HSE06 with spin–orbit coupling predicts that hole transport in HfGeO4 (hafnium germanate) [I4_1/a] has a Seebeck coefficient α for a doping density of 1e+18/cm³ at 300 K of 750 uV/K, a Seebeck coefficient α for a doping density of 1e+19/cm³ at 300 K of 552 uV/K, a Seebeck coefficient α for a doping density of 1e+20/cm³ at 300 K of 355 uV/K and a Seebeck coefficient α for a doping density of 1e+21/cm³ at 300 K of 173 uV/K. HSE06 with spin–orbit coupling gives conduction electrons in SrAg2O4 [I4_1/a] a Seebeck coefficient α for a doping density of 1e+18/cm³ at 300 K of -626 uV/K, a Seebeck coefficient α for a doping density of 1e+19/cm³ at 300 K of -428 uV/K, a Seebeck coefficient α for a doping density of 1e+20/cm³ at 300 K of -232 uV/K and a Seebeck coefficient α for a doping density of 1e+21/cm³ at 300 K of -74 uV/K. r²SCAN with spin–orbit coupling gives hole transport in α-lithium amidoborane (LiBNH5) a Seebeck coefficient α for a doping density of 1e+18/cm³ at 300 K of 721 uV/K, a Seebeck coefficient α for a doping density of 1e+19/cm³ at 300 K of 523 uV/K, a Seebeck coefficient α for a doping density of 1e+20/cm³ at 300 K of 325 uV/K and a Seebeck coefficient α for a doping density of 1e+21/cm³ at 300 K of 129 uV/K. r²SCAN with spin–orbit coupling predicts that hole transport in CuAlSnSe4 [I-4] (remark: The undoped crystal's own electrons and holes change the coefficient by 10 μV/K or more up to 10¹⁸ per cm³ at 900 K, and the second set's often at heavier doping and lower temperature too. Those values hang on the gap, and on giving electrons and holes the same relaxation time. r2SCAN usually makes a gap too narrow. HSE06 gives these bands a gap of 1.52 eV) has a Seebeck coefficient α for a doping density of 1e+18/cm³ at 300 K of 545 uV/K, a Seebeck coefficient α for a doping density of 1e+19/cm³ at 300 K of 354 uV/K, a Seebeck coefficient α for a doping density of 1e+20/cm³ at 300 K of 194 uV/K and a Seebeck coefficient α for a doping density of 1e+21/cm³ at 300 K of 89 uV/K. HSE06 gives electrons in Ba5Si8O21 [C2/c] a Seebeck coefficient α for a doping density of 1e+18/cm³ at 300 K of -395 uV/K, a Seebeck coefficient α for a doping density of 1e+19/cm³ at 300 K of -205 uV/K and a Seebeck coefficient α for a doping density of 1e+20/cm³ at 300 K of -62 uV/K. r²SCAN with spin–orbit coupling gives conduction electrons in C6H4Cu2N4S2 [P2_1/c] (remark: The undoped crystal's own electrons and holes change the coefficient by 10 μV/K or more up to 10¹⁹ per cm³ at 900 K, and the second set's often at heavier doping and lower temperature too. Those values, of which some even have their sign reversed, hang on the gap, and on giving electrons and holes the same relaxation time. r2SCAN usually makes a gap too narrow. HSE06 gives these bands a gap of 2.05 eV; The electrons are so heavy that they may hop rather than move in bands, which the calculation assumes) a Seebeck coefficient α for a doping density of 1e+18/cm³ at 300 K of -729 uV/K, a Seebeck coefficient α for a doping density of 1e+19/cm³ at 300 K of -531 uV/K, a Seebeck coefficient α for a doping density of 1e+20/cm³ at 300 K of -332 uV/K and a Seebeck coefficient α for a doping density of 1e+21/cm³ at 300 K of -131 uV/K. r²SCAN with spin–orbit coupling predicts that hole transport in BaCa2MgSi2O8 [P-3] (remark: The holes are so heavy that they may hop rather than move in bands, which the calculation assumes) has a Seebeck coefficient α for a doping density of 1e+18/cm³ at 300 K of 778 uV/K, a Seebeck coefficient α for a doping density of 1e+19/cm³ at 300 K of 580 uV/K, a Seebeck coefficient α for a doping density of 1e+20/cm³ at 300 K of 383 uV/K and a Seebeck coefficient α for a doping density of 1e+21/cm³ at 300 K of 192 uV/K. HSE06 with spin–orbit coupling gives hole transport in Zn2SiO4 (zinc silicate) [R-3] a Seebeck coefficient α for a doping density of 1e+18/cm³ at 300 K of 651 uV/K, a Seebeck coefficient α for a doping density of 1e+19/cm³ at 300 K of 454 uV/K, a Seebeck coefficient α for a doping density of 1e+20/cm³ at 300 K of 262 uV/K and a Seebeck coefficient α for a doping density of 1e+21/cm³ at 300 K of 113 uV/K. r²SCAN with spin–orbit coupling gives hole transport in 1T-platinum disulfide (remark: The undoped crystal's own electrons and holes change the coefficient by 10 μV/K or more up to 10¹⁸ per cm³ at 600 K and up to 10¹⁹ at 900 K, and the second set's often at heavier doping and lower temperature too. Those values, of which some even have their sign reversed, hang on the gap, and on giving electrons and holes the same relaxation time. r2SCAN usually makes a gap too narrow. HSE06 gives these bands a gap of 1.29 eV) a Seebeck coefficient α for a doping density of 1e+18/cm³ at 300 K of 641 uV/K, a Seebeck coefficient α for a doping density of 1e+19/cm³ at 300 K of 443 uV/K, a Seebeck coefficient α for a doping density of 1e+20/cm³ at 300 K of 247 uV/K and a Seebeck coefficient α for a doping density of 1e+21/cm³ at 300 K of 73 uV/K. HSE06 with spin–orbit coupling gives holes in SrAl2H2 [P-3m1] a Seebeck coefficient α for a doping density of 1e+18/cm³ at 300 K of -25 uV/K, a Seebeck coefficient α for a doping density of 1e+19/cm³ at 300 K of -23 uV/K, a Seebeck coefficient α for a doping density of 1e+20/cm³ at 300 K of 4 uV/K and a Seebeck coefficient α for a doping density of 1e+21/cm³ at 300 K of 16 uV/K. r²SCAN with spin–orbit coupling predicts that holes in Au2SnS3 [Cmc21] has a Seebeck coefficient α for a doping density of 1e+18/cm³ at 300 K of 485 uV/K, a Seebeck coefficient α for a doping density of 1e+19/cm³ at 300 K of 290 uV/K, a Seebeck coefficient α for a doping density of 1e+20/cm³ at 300 K of 120 uV/K and a Seebeck coefficient α for a doping density of 1e+21/cm³ at 300 K of 35 uV/K. r²SCAN with spin–orbit coupling predicts that hole transport in Ba3HfTi2O9 [P-3m1] has a Seebeck coefficient α for a doping density of 1e+18/cm³ at 300 K of 745 uV/K, a Seebeck coefficient α for a doping density of 1e+19/cm³ at 300 K of 547 uV/K, a Seebeck coefficient α for a doping density of 1e+20/cm³ at 300 K of 350 uV/K and a Seebeck coefficient α for a doping density of 1e+21/cm³ at 300 K of 164 uV/K. r²SCAN with spin–orbit coupling gives conduction electrons in BaTiO3 (BTO) [C222_1] a Seebeck coefficient α for a doping density of 1e+18/cm³ at 300 K of -475 uV/K, a Seebeck coefficient α for a doping density of 1e+19/cm³ at 300 K of -281 uV/K, a Seebeck coefficient α for a doping density of 1e+20/cm³ at 300 K of -110 uV/K and a Seebeck coefficient α for a doping density of 1e+21/cm³ at 300 K of -52 uV/K. HSE06 with spin–orbit coupling predicts that conduction electrons in maricite-type AgMgVO4 has a Seebeck coefficient α for a doping density of 1e+18/cm³ at 300 K of -512 uV/K, a Seebeck coefficient α for a doping density of 1e+19/cm³ at 300 K of -317 uV/K, a Seebeck coefficient α for a doping density of 1e+20/cm³ at 300 K of -147 uV/K and a Seebeck coefficient α for a doping density of 1e+21/cm³ at 300 K of -82 uV/K. r²SCAN with spin–orbit coupling predicts that conduction electrons in BaS3 (barium trisulfide) [P-42_1m] has a Seebeck coefficient α for a doping density of 1e+18/cm³ at 300 K of -517 uV/K, a Seebeck coefficient α for a doping density of 1e+19/cm³ at 300 K of -320 uV/K, a Seebeck coefficient α for a doping density of 1e+20/cm³ at 300 K of -141 uV/K and a Seebeck coefficient α for a doping density of 1e+21/cm³ at 300 K of -54 uV/K. r²SCAN with spin–orbit coupling predicts that conduction electrons in BaCaMgAs2 [Cmc2_1] (remark: The undoped crystal's own electrons and holes change the coefficient by 10 μV/K or more up to 10¹⁸ per cm³ at 900 K, and the second set's often at heavier doping and lower temperature too. Those values hang on the gap, and on giving electrons and holes the same relaxation time. r2SCAN usually makes a gap too narrow. HSE06 gives these bands a gap of 1.19 eV) has a Seebeck coefficient α for a doping density of 1e+18/cm³ at 300 K of -396 uV/K, a Seebeck coefficient α for a doping density of 1e+19/cm³ at 300 K of -206 uV/K, a Seebeck coefficient α for a doping density of 1e+20/cm³ at 300 K of -67 uV/K and a Seebeck coefficient α for a doping density of 1e+21/cm³ at 300 K of -32 uV/K. r²SCAN with spin–orbit coupling gives conduction electrons in Zr6O11 [Pmm2] (remark: The undoped crystal's own electrons and holes change the coefficient by 10 μV/K or more up to 10¹⁸ per cm³ at 600 K and up to 10¹⁹ at 900 K, and the second set's often at heavier doping and lower temperature too. Those values hang on the gap, and on giving electrons and holes the same relaxation time. r2SCAN usually makes a gap too narrow. HSE06 gives these bands a gap of 1.15 eV) a Seebeck coefficient α for a doping density of 1e+18/cm³ at 300 K of -596 uV/K, a Seebeck coefficient α for a doping density of 1e+19/cm³ at 300 K of -398 uV/K, a Seebeck coefficient α for a doping density of 1e+20/cm³ at 300 K of -204 uV/K and a Seebeck coefficient α for a doping density of 1e+21/cm³ at 300 K of -43 uV/K. HSE06 with spin–orbit coupling predicts that hole transport in Ca2AlF7 [Pnma] (remark: The holes are so heavy that they may hop rather than move in bands, which the calculation assumes) has a Seebeck coefficient α for a doping density of 1e+18/cm³ at 300 K of 795 uV/K, a Seebeck coefficient α for a doping density of 1e+19/cm³ at 300 K of 596 uV/K, a Seebeck coefficient α for a doping density of 1e+20/cm³ at 300 K of 397 uV/K and a Seebeck coefficient α for a doping density of 1e+21/cm³ at 300 K of 194 uV/K. r²SCAN with spin–orbit coupling predicts that electrons in Li2ZnCl4 [Fd-3m] has a Seebeck coefficient α for a doping density of 1e+18/cm³ at 300 K of -387 uV/K, a Seebeck coefficient α for a doping density of 1e+19/cm³ at 300 K of -199 uV/K and a Seebeck coefficient α for a doping density of 1e+20/cm³ at 300 K of -76 uV/K. r²SCAN with spin–orbit coupling gives hole transport in In2Te2S [C2/m] a Seebeck coefficient α for a doping density of 1e+18/cm³ at 300 K of 491 uV/K, a Seebeck coefficient α for a doping density of 1e+19/cm³ at 300 K of 297 uV/K, a Seebeck coefficient α for a doping density of 1e+20/cm³ at 300 K of 128 uV/K and a Seebeck coefficient α for a doping density of 1e+21/cm³ at 300 K of 29 uV/K. HSE06 with spin–orbit coupling gives conduction electrons in CaMgP2O7 (calcium magnesium pyrophosphate) [P-1] a Seebeck coefficient α for a doping density of 1e+18/cm³ at 300 K of -403 uV/K, a Seebeck coefficient α for a doping density of 1e+19/cm³ at 300 K of -212 uV/K and a Seebeck coefficient α for a doping density of 1e+20/cm³ at 300 K of -68 uV/K. r²SCAN with spin–orbit coupling gives hole transport in BiN2F3 [P2_1/m] a Seebeck coefficient α for a doping density of 1e+18/cm³ at 300 K of 720 uV/K, a Seebeck coefficient α for a doping density of 1e+19/cm³ at 300 K of 521 uV/K, a Seebeck coefficient α for a doping density of 1e+20/cm³ at 300 K of 322 uV/K and a Seebeck coefficient α for a doping density of 1e+21/cm³ at 300 K of 124 uV/K. r²SCAN with spin–orbit coupling predicts that hole transport in ScCoC2 [P4/nmm] (remark: The undoped crystal's own electrons and holes change the coefficient by 10 μV/K or more up to 10²⁰ per cm³ at 300 K, up to 10²¹ at 600 K and up to 10²¹ at 900 K, and the second set's often at heavier doping and lower temperature too. Those values, of which some even have their sign reversed, hang on the overlap, and on giving electrons and holes the same relaxation time. r2SCAN can close a real gap) has a Seebeck coefficient α for a doping density of 1e+18/cm³ at 300 K of -9 uV/K, a Seebeck coefficient α for a doping density of 1e+19/cm³ at 300 K of -9 uV/K, a Seebeck coefficient α for a doping density of 1e+20/cm³ at 300 K of -9 uV/K and a Seebeck coefficient α for a doping density of 1e+21/cm³ at 300 K of -4 uV/K. HSE06 with spin–orbit coupling predicts that conduction electrons in β-copper iodide [P-3m1] has a Seebeck coefficient α for a doping density of 1e+18/cm³ at 300 K of -315 uV/K, a Seebeck coefficient α for a doping density of 1e+19/cm³ at 300 K of -138 uV/K and a Seebeck coefficient α for a doping density of 1e+20/cm³ at 300 K of -38 uV/K.